Compound	Space group	Functional	Result
IrV2C	R3m	SOGGA	cell volume (hexagonal axes, Z = 3) 133.5 Å³
Pd2Co2Hf3Si5	Pmm2	r²SCAN	cell volume V 195.9 Å³; number of atoms in the cell 12
HfScYMgO6	R3	PBEsol	unit cell volume (hexagonal axes) 360.9 Å³; number of atoms in the cell 30
CdBi2S4	C2/m	r2SCAN+rVV10	volume of the conventional unit cell 683.5 Å³; number of atoms in the cell 28
AuPH2	I-42d	r2SCAN+rVV10	volume of the unit cell (Z = 8) 620.5 Å³
Zn3Sc	Pm-3m	r2SCAN+SOC	volume of the conventional unit cell (4 atoms) 65.67 Å³
In2Au2AgNi	P3m1	r²SCAN	cell volume 106.8 Å³; number of atoms in the cell 6; volume per atom 17.79 Å³
GaIn3As4	P2/m	PET-MAD-S 1.6 (machine-learned potential)	unit-cell volume 178.9 Å³; number of formula units Z 1